Simulation summary

| compound | symmetry | method | BTE-calculated LTC along the a axis at 300 K using r2SCAN [W/(m·K)] | lattice thermal conductivity along the b axis at 300 K (BTE, r2SCAN) [W/(m·K)] | r2SCAN BTE lattice thermal conductivity along c at 300 K [W/(m·K)] | thermal-conductivity-weighted median phonon mean free path at 300 K from r2SCAN BTE calculations [nm] | lattice contribution to the thermal conductivity at 300 K (directional average, single isotope per element, r2SCAN + BTE) [W/(m·K)] | fractional four-phonon contribution to the inverse lifetime of heat-carrying phonons at 300 K from Boltzmann transport theory at the r2SCAN level [%] |
|---|---|---|---|---|---|---|---|---|
| Cd1 Ga2 P4 Sn1 | I-42m | r²SCAN+rVV10 | 27.38 | 27.38 | 23.84 | 327.5 | 28.93 | 15.6 |
| BiScO3 | R3c | r2SCAN meta-GGA | 3.28 | 3.28 | 3.50 | 37.6 | 3.36 | 18.6 |